DFT results

formula; symmetry; system; functional; remark; result; experiment
La2Rh3PtP4; P-4m2; -; DFT-r2SCAN; -; "shear modulus G 64.2 GPa; modulus of elasticity 170 GPa; Poisson ratio 0.32; density ρ 8.74 g/cc; K 158 GPa; universal elastic anisotropy index 0.50"; -
Ni4Pt3Zn; #51; -; DFT-r2SCAN; -; "Ni 3d orbital occupancy per atom 8.8; normalized first moment of the occupied Ni 3d projected density of states about EF -1.99 eV; Pt 5d orbital occupancy per atom 9.1; normalized first moment of the occupied Pt 5d projected density of states about EF -3.77 eV; Zn 3d orbital occupancy per atom 10; normalized first moment of the occupied Zn 3d projected density of states about EF -7.33 eV"; -
GdCrO4; I4122; -; r2SCAN+U; -; "mean Bader basin volume V_Bader of Gd 13.9 Å³; mean Bader basin volume V_Bader of Cr 7.6 Å³; mean Bader basin volume V_Bader of O 15.0 Å³"; -
Hg2As3Br; #15; at a temperature of 600 K; r2SCAN+rVV10; -; "median group velocity of heat-carrying phonons along the direction of highest thermal conductivity 1.1 km/s; median phonon lifetime (heat-carrying modes, κ_max direction) 3.2 ps"; -
Fe5RhPt4; #47; -; DFT-r2SCAN; -; "Fe 3d partial density of states at the Fermi level per eV per Fe atom 0.49; Rh 4d partial density of states at the Fermi level per eV per Rh atom 0.36; Pt 5d partial density of states at the Fermi level per eV per Pt atom 0.21"; -
SrPt4Bi6; C2/c; -; MACE-MPA-0 (machine-learned potential); -; volume per atom 28.0 A^3/atom; -
SrMgIn2; #225; -; DFT-PBEsol; -; frequency of the lowest Γ-point optical mode (negative values denote imaginary frequencies) 76.20 cm^-1; -
Cu2NiO2; #15; -; r2SCAN+U; without scattering by spins; "r2SCAN+U phonon thermal conductivity in the a direction at room temperature from Boltzmann transport theory 4.52 W/(m·K); b-axis lattice thermal conductivity κl at room temperature from Boltzmann transport theory at the r²SCAN+U level 3.17 W/(m·K); κph ∥ c (300 K, BTE, r2SCAN with Hubbard U) 6.73 W/(m·K); largest eigenvalue of κ_lat (r2SCAN+U, phonon BTE, T = 300 K) 8.69 W/(m·K); average lattice thermal conductivity of the isotopically pure crystal at room temperature (BTE, r2SCAN+U) 5.53 W/(m·K)"; -
MgZn2Ga3; #65; -; DFT-r2SCAN; -; "interband imaginary permittivity ε″ at 3 eV 8.8; interband imaginary permittivity ε″ at 5 eV 1.6"; -
Co24Pt5; #217; -; DFT-r2SCAN; -; calculated Eg^SOC 0.00 eV; -
MnNb2O6; #136; gap: HSE06, wavelength: 193, thickness: 500; r2SCAN+U with independent particles and HSE06's gap; -; "polarization anisotropy of the absorption onset 0.18 eV; absorption coefficient at 193 nm 94.77 per μm; photovoltaic efficiency limit for an absorber thickness of 500 nm 9.3 %; IPA optical dielectric constant 5.83"; -
RbGeCl3; #31; -; DFT-PBEsol; -; CBM effective mass 0.89 m_e; -
Ti2GaN; P63/mmc; -; WC; -; density of states N(E) averaged over approximately EF ± 0.2 eV 0.412 states/eV per atom; -
Ta3V2C5; #12; Ge incorporated on the C sublattice (next to 3 Ta and 3 V), site fraction 1/15; DFT-HSE06; -; substitution energy 2.79 eV; -
NbCl5; #194; -; HSE06+D3; -; "density ρ 2.299 g/cc; average nearest-neighbour interatomic distance 2.273 angstrom; average nearest-neighbor distance at the 5-coordinate Nb site 2.277 angstrom"; NbCl5 (monoclinic, C2/m): density = 2.75 g/cm³
ordered Ba0.5Sr0.5IrN; #115; -; DFT-r2SCAN; -; "plasma frequency ωp 5.30 eV; root-mean-square Fermi velocity 8.18 ×10⁵ m/s; product of resistivity and mean free path 15.2 ×10⁻¹⁶ Ω m²; ħω_p,min 1.73 eV; max. plasma freq. 6.37 eV; ρλ product along the best axis 10.8 ×10⁻¹⁶ Ω m²"; -
Ba2GaTaO6; #225; paired Ga-on-Ta and Ta-on-Ga antisites, charge: 0; DFT-r2SCAN; -; ΔE for site exchange of a nearby atom pair 0.90 eV; -
K2CuBr2Cl2; #69; -; r2SCAN+U+rVV10; -; "Cl 3p orbital occupancy per atom 5.6; Cl 3p-band center vs. VBM (occupied states) -2.27 eV"; -
TiNbNi2Si4; #99; -; DFT-r2SCAN; -; "magnetization 0.15 T; spin polarization of the density of states at the Fermi level 8 %"; -
YRu3B2; #191; -; DFT-r2SCAN; -; "electric field gradient (EFG) Vzz at boron nuclei -0.17 ×10²¹ V/m²; η of the EFG at B 0.00; absolute value of the nuclear quadrupole coupling constant of boron 0.166 MHz; frequency of the uppermost B NQR line 0.083 MHz"; -
CaWO4; P2/c; -; DFT-r2SCAN; -; "phonon free energy at 50 K 70 meV atom⁻¹; phonon free energy at 100 K 68 meV atom⁻¹; phonon free energy at 200 K 58 meV atom⁻¹; phonon free energy at 298 K 41 meV atom⁻¹; phonon free energy at 600 K -47 meV atom⁻¹; phonon free energy at 1000 K -218 meV atom⁻¹"; -
Ga3Al2P4Bi; #160; -; DFT-HSE06; -; volume per atom 22.4 A^3/atom; -
Li2USnSe4; #10; -; DFT-r2SCAN; -; magnetization 0.12 T; -
P21/c NdS2(100) on Fm-3m AgCl(100); -; -; r2SCAN+rVV10; -; "work of separation W_sep 0.932 J m⁻²; shortest distance across the interface 2.57 angstrom; interfacial dipole shift 0.222 eV"; -
In3Ga3Al2P8; Pm; neutral In-on-Al antisite (site 2 of 2), 32-atom cell; evGW0@PBEsol; -; "calculated maximum gap around the Fermi energy 1.799 eV; calculated E_gap (HOMO-LUMO) 1.799 eV"; -
K3CeTa2O9; #164; -; DFT-r2SCAN; -; "electric field gradient (EFG) Vzz at tantalum nuclei 3.06 ×10²¹ V/m²; η of the EFG at Ta 0.00; absolute value of the nuclear quadrupole coupling constant of tantalum 234 MHz; frequency of the uppermost Ta NQR line 50.2 MHz"; -
Y3Sc3AuSi2; P-62m; -; DFT-PBEsol; without LO-TO splitting; highest optical phonon frequency at Γ 270 cm^-1; -
RbNaNpCl6; #163; -; DFT-HSE06; -; calculated minimum vertical gap between the valence and conduction bands 3.72 eV; -
Sc4Co3Ga16; #123; -; DFT-r2SCAN; -; "volume-normalised absorption cross-section of a small spherical particle in water over 400–700 nm 10 μm²/μm³; volume-normalised absorption cross-section of a small spherical particle in water over 700–1350 nm 3.5 μm²/μm³"; -
La3Pd4Zn7; #12; -; DFT-r2SCAN; -; "volume-normalised absorption cross-section of a small spherical particle in water over 400–700 nm 22 μm²/μm³; volume-normalised absorption cross-section of a small spherical particle in water over 700–1350 nm 4.7 μm²/μm³"; -
Ta5Pd2; I4/mmm; -; DFT-r2SCAN; -; "wavelength at the reflectance minimum 650 nm; dip reflectivity R_dip 48 %"; -
GaSnBi; #107; (100)-plane biaxial strain: +0.5%; rev-vdW-DF2; -; calculated band gap Eg 0.00 eV; -